DFT results

BiScO3 (C2/m) by DFT (r2SCAN) => enthalpy of formation -2.53 eV per atom
ScTaRh2Bi2 (Pmn2_1, No. 31) by DFT (r2SCAN) => enthalpy of formation -0.60 eV per atom
K4HgNp3O12 (Im-3m, No. 229) by r²SCAN+U => enthalpy of formation -2.52 eV per atom
Lu2NiO4 (Pbam, No. 55) by r²SCAN+U => enthalpy of formation -3.03 eV per atom
Pb2SiGe2 (Cm) by mBEEF (remark: doubtful: it includes the strain energy of another functional's geometry) => enthalpy of formation 0.23 eV per atom
V3Mo3RhGa (R3, No. 146) by PET-OMat-S (machine-learned potential) => enthalpy of formation -0.21 eV per atom
Cr3Si-type Mo3Sn by RPA@r²SCAN => enthalpy of formation -0.02 eV per atom
NiAl2TeO6 (C2/c, No. 15) by r²SCAN+U => enthalpy of formation -2.25 eV per atom
Hf6NiBi2 (P-62m, No. 189) by DFT (LDA) => enthalpy of formation -0.32 eV per atom
alpha-Na2B4O7 (P-1) by PET-MAD (a learned potential that was trained on r²SCAN), at its own relaxed structure and not DFT's => enthalpy of formation -2.54 eV per atom; vs measured: formation enthalpy = -777.7 kcal/mol (298 K, crystalline)
SrSnSe2 (Cm, No. 8) by DFT (PBEsol) => enthalpy of formation -1.26 eV per atom
Ti3Mo13 (Amm2, No. 38) by hybrid DFT (HSE06) => enthalpy of formation -0.09 eV per atom
Y2Ni4In3 (Cmce, No. 64) by DFT (r2SCAN) => enthalpy of formation -0.38 eV per atom
Ca2PdCu2 (Immm) by DFT (r2SCAN) => enthalpy of formation -0.33 eV per atom
Fe9Ge (C2/m, No. 12) by DFT (r2SCAN) => enthalpy of formation -0.05 eV per atom
SrNi2GeN (Cmcm) by DFT (r2SCAN) => enthalpy of formation -0.44 eV per atom